Simulation summary

## PbCdSe2 (R-3m)
DFT-PBEsol results
cell volume (hexagonal axes, Z = 6): 605.1 Å³

## ZrTi2 (P6/mmm)
DFT (LDA) results
cell volume (3 atoms): 54.00 Å³